Simulation summary

Q: What does r2SCAN meta-GGA give for WC-type molybdenum monocarbide?
A: The Mo 4d partial density of states at the Fermi level per eV per Mo atom is 0.28 and the C 2p partial density of states at the Fermi level per eV per C atom is 0.078.

Q: What does r2SCAN meta-GGA give for orthorhombic BaSrYCu$_4$O$_8$ (Amm2, No. 38)?
A: The Ba 5d partial density of states at the Fermi level per eV per Ba atom is 0.012, the Sr 4d partial density of states at the Fermi level per eV per Sr atom is 0.012, the Y 4d partial density of states at the Fermi level per eV per Y atom is 0.006, the Cu 3d partial density of states at the Fermi level per eV per Cu atom is 0.27 and the O 2p partial density of states at the Fermi level per eV per O atom is 0.13.

Task: estimate the r2SCAN meta-GGA result for hexagonal SrMgAg (P$\bar{6}$2m, No. 189).
Answer: Sr 4d partial density of states at the Fermi level per eV per Sr atom 0.90 and Ag 4d partial density of states at the Fermi level per eV per Ag atom 0.032

Q: What does r2SCAN meta-GGA give for HfZrFeRu (F-43m)?
A: The Hf 5d partial density of states at the Fermi level per eV per Hf atom is 0.26, the Zr 4d partial density of states at the Fermi level per eV per Zr atom is 0.30, the Fe 3d partial density of states at the Fermi level per eV per Fe atom is 0.38 and the Ru 4d partial density of states at the Fermi level per eV per Ru atom is 0.22.

Q: What does r2SCAN meta-GGA give for orthorhombic RhGaGe (Ima2, No. 46)?
A: The Rh 4d partial density of states at the Fermi level per eV per Rh atom is 0.40, the Ga 4s partial density of states at the Fermi level per eV per Ga atom is 0.073, the Ga 4p partial density of states at the Fermi level per eV per Ga atom is 0.26, the Ge 4s partial density of states at the Fermi level per eV per Ge atom is 0.060 and the Ge 4p partial density of states at the Fermi level per eV per Ge atom is 0.38.

Q: What does r2SCAN meta-GGA give for monoclinic Hf$_3$Zn$_4$Ga$_2$ (C2/m, No. 12)?
A: The Hf 5d partial density of states at the Fermi level per eV per Hf atom is 0.76, the Zn 3d partial density of states at the Fermi level per eV per Zn atom is 0.016, the Ga 4s partial density of states at the Fermi level per eV per Ga atom is 0.007 and the Ga 4p partial density of states at the Fermi level per eV per Ga atom is 0.13.

Q: What does r2SCAN meta-GGA give for orthorhombic Sr$_2$Ga$_3$Si (Fmmm, No. 69)?
A: The Sr 4d partial density of states at the Fermi level per eV per Sr atom is 0.32, the Ga 4s partial density of states at the Fermi level per eV per Ga atom is 0.002, the Ga 4p partial density of states at the Fermi level per eV per Ga atom is 0.18 and the Si 3p partial density of states at the Fermi level per eV per Si atom is 0.17.

Q: What does r2SCAN meta-GGA give for tetragonal YPt$_2$Ga$_2$ (I4/mmm, No. 139)?
A: The Y 4d partial density of states at the Fermi level per eV per Y atom is 0.63, the Pt 5d partial density of states at the Fermi level per eV per Pt atom is 0.29, the Ga 4s partial density of states at the Fermi level per eV per Ga atom is 0.068 and the Ga 4p partial density of states at the Fermi level per eV per Ga atom is 0.41.

Q: What does r2SCAN meta-GGA give for cubic LaAl$_7$ (Fm$\bar{3}$m, No. 225)?
A: The La 5d partial density of states at the Fermi level per eV per La atom is 0.78, the La 4f partial density of states at the Fermi level per eV per La atom is 0.22 and the Al 3p partial density of states at the Fermi level per eV per Al atom is 0.38.

Q: What does r2SCAN meta-GGA give for orthorhombic MgPdAuZn (Pmmm, No. 47)?
A: The Pd 4d partial density of states at the Fermi level per eV per Pd atom is 0.21, the Au 5d partial density of states at the Fermi level per eV per Au atom is 0.081 and the Zn 3d partial density of states at the Fermi level per eV per Zn atom is 0.007.

Q: What does r2SCAN meta-GGA give for monoclinic V$_2$RhGe (P2$_1$/m, No. 11)?
A: The V 3d partial density of states at the Fermi level per eV per V atom is 0.95, the Rh 4d partial density of states at the Fermi level per eV per Rh atom is 0.63, the Ge 4s partial density of states at the Fermi level per eV per Ge atom is 0.033 and the Ge 4p partial density of states at the Fermi level per eV per Ge atom is 0.13.

Q: What does r2SCAN meta-GGA give for YMnCo (Imma)?
A: The Y 4d partial density of states at the Fermi level per eV per Y atom is 0.56, the Mn 3d partial density of states at the Fermi level per eV per Mn atom is 0.52 and the Co 3d partial density of states at the Fermi level per eV per Co atom is 0.45.

Task: estimate the r2SCAN meta-GGA result for trigonal Pd$_2$AuSn$_2$ (P3m1, No. 156).
Answer: Pd 4d partial density of states at the Fermi level per eV per Pd atom 0.21, Au 5d partial density of states at the Fermi level per eV per Au atom 0.083, Sn 5s partial density of states at the Fermi level per eV per Sn atom 0.13 and Sn 5p partial density of states at the Fermi level per eV per Sn atom 0.36

Q: What does r2SCAN meta-GGA give for triclinic Ti$_5$Mo (P$\bar{1}$, No. 2)?
A: The Ti 3d partial density of states at the Fermi level per eV per Ti atom is 1.03 and the Mo 4d partial density of states at the Fermi level per eV per Mo atom is 0.51.

Q: What does r²SCAN+rVV10 give for IrIn6Sb2 (P-62m)?
A: The Ir 5d partial density of states at the Fermi level per eV per Ir atom is 0.43, the In 5s partial density of states at the Fermi level per eV per In atom is 0.13, the In 5p partial density of states at the Fermi level per eV per In atom is 0.18, the Sb 5s partial density of states at the Fermi level per eV per Sb atom is 0.069 and the Sb 5p partial density of states at the Fermi level per eV per Sb atom is 0.24.

Q: What does r²SCAN+rVV10 give for tetragonal SnTe$_2$ (tin ditelluride) (I4/mmm, No. 139)?
A: The Sn 5s partial density of states at the Fermi level per eV per Sn atom is 0.23, the Sn 5p partial density of states at the Fermi level per eV per Sn atom is 0.15, the Te 5s partial density of states at the Fermi level per eV per Te atom is 0.019 and the Te 5p partial density of states at the Fermi level per eV per Te atom is 0.71.